DFT-r2SCAN predicts that BP in R-3m (at 300 K) has a size of cubic forces relative to harmonic forces in per cent for classical thermal motion of 10, a percent of heat-carrying phonon scattering due to four-phonon processes of 2 and a tunnelling contribution as a percentage of thermal conductivity of 0.00.
r²SCAN+U gives AsCrO6V in P42nm (at 300 K) a size of cubic forces relative to harmonic forces in per cent for classical thermal motion of 12, a percent of heat-carrying phonon scattering due to four-phonon processes of 3 and a tunnelling contribution as a percentage of thermal conductivity of 2.
r²SCAN+rVV10 predicts that GeMnSe3 in R-3 (at 300 K) has a size of cubic forces relative to harmonic forces in per cent for classical thermal motion of 20, a percent of heat-carrying phonon scattering due to four-phonon processes of 7 and a tunnelling contribution as a percentage of thermal conductivity of 4.
DFT-r2SCAN gives Ca2O4Pt in Pbam (at 600 K) a size of cubic forces relative to harmonic forces in per cent for classical thermal motion of 22, a percent of heat-carrying phonon scattering due to four-phonon processes of 13 and a tunnelling contribution as a percentage of thermal conductivity of 6.
DFT-r2SCAN gives hexagonal Mn3Sn (at 600 K) a size of cubic forces relative to harmonic forces in per cent for classical thermal motion of 25, a percent of heat-carrying phonon scattering due to four-phonon processes of 17 and a tunnelling contribution as a percentage of thermal conductivity of 10.
DFT-r2SCAN gives MgO3Zr in R3c (at 600 K) a size of cubic forces relative to harmonic forces in per cent for classical thermal motion of 21, a percent of heat-carrying phonon scattering due to four-phonon processes of 7 and a tunnelling contribution as a percentage of thermal conductivity of 12.
DFT-r2SCAN predicts that Ba2SiO4 in P21/m (at 300 K) has a size of cubic forces relative to harmonic forces in per cent for classical thermal motion of 15, a percent of heat-carrying phonon scattering due to four-phonon processes of 19 and a tunnelling contribution as a percentage of thermal conductivity of 17.
r²SCAN+rVV10 gives Al4CaTe7 in Pmn21 (at 300 K) a size of cubic forces relative to harmonic forces in per cent for classical thermal motion of 19, a percent of heat-carrying phonon scattering due to four-phonon processes of 8 and a tunnelling contribution as a percentage of thermal conductivity of 7.
DFT-r2SCAN gives GeS2Sr in Pm (at 600 K) a size of cubic forces relative to harmonic forces in per cent for classical thermal motion of 28, a percent of heat-carrying phonon scattering due to four-phonon processes of 13 and a tunnelling contribution as a percentage of thermal conductivity of 14.
r²SCAN+rVV10 predicts that Bi2Se3 in P21/m (at 300 K) has a size of cubic forces relative to harmonic forces in per cent for classical thermal motion of 21, a percent of heat-carrying phonon scattering due to four-phonon processes of 10 and a tunnelling contribution as a percentage of thermal conductivity of 20.
r²SCAN+rVV10 gives α-MoO3 in Pnma (at 600 K) a size of cubic forces relative to harmonic forces in per cent for classical thermal motion of 20, a percent of heat-carrying phonon scattering due to four-phonon processes of 19 and a tunnelling contribution as a percentage of thermal conductivity of 11.
r²SCAN+U predicts that CaMnO4Sn in Imma (at 300 K) has a size of cubic forces relative to harmonic forces in per cent for classical thermal motion of 16, a percent of heat-carrying phonon scattering due to four-phonon processes of 5 and a tunnelling contribution as a percentage of thermal conductivity of 7.
r²SCAN+U predicts that Fe2ZrO5 in Cmcm (at 600 K) has a size of cubic forces relative to harmonic forces in per cent for classical thermal motion of 21, a percent of heat-carrying phonon scattering due to four-phonon processes of 18 and a tunnelling contribution as a percentage of thermal conductivity of 23.
DFT-r2SCAN predicts that ordered In0.5Al0.5P in I-42d (at 300 K) has a size of cubic forces relative to harmonic forces in per cent for classical thermal motion of 16, a percent of heat-carrying phonon scattering due to four-phonon processes of 8 and a tunnelling contribution as a percentage of thermal conductivity of 1.
DFT-r2SCAN gives AlMnNd3S7 in P63 (at 300 K) a size of cubic forces relative to harmonic forces in per cent for classical thermal motion of 18, a percent of heat-carrying phonon scattering due to four-phonon processes of 5 and a tunnelling contribution as a percentage of thermal conductivity of 12.
DFT-r2SCAN gives cubic double perovskite Ba2MgO6W (at 300 K) a size of cubic forces relative to harmonic forces in per cent for classical thermal motion of 15, a percent of heat-carrying phonon scattering due to four-phonon processes of 6 and a tunnelling contribution as a percentage of thermal conductivity of 4.